{"formula": "orthorhombic PbS (lead monosulfide)", "sg": "Cmcm, No. 63", "xc": "r²SCAN+rVV10", "overall nucleus-to-nucleus thickness of the 2D sheet [Å]": 2.87, "interlayer spacing in the crystal [Å]": 5.87, "shortest interatomic distance between layers [Å]": 3.67}
{"formula": "orthorhombic Ba6Au2Ga", "sg": "Fmmm, No. 69", "xc": "r²SCAN+rVV10", "overall nucleus-to-nucleus thickness of the 2D sheet [Å]": 3.79, "interlayer spacing in the crystal [Å]": 7.60, "shortest interatomic distance between layers [Å]": 4.75}
{"formula": "triclinic NiRh2F12", "sg": "P-1, No. 2", "xc": "r²SCAN+U+rVV10", "overall nucleus-to-nucleus thickness of the 2D sheet [Å]": 6.98, "interlayer spacing in the crystal [Å]": 7.93, "shortest interatomic distance between layers [Å]": 2.78}
{"formula": "Ta3NbTe8", "sg": "R-3m", "xc": "r²SCAN+rVV10", "overall nucleus-to-nucleus thickness of the 2D sheet [Å]": 3.62, "interlayer spacing in the crystal [Å]": 7.04, "shortest interatomic distance between layers [Å]": 4.02}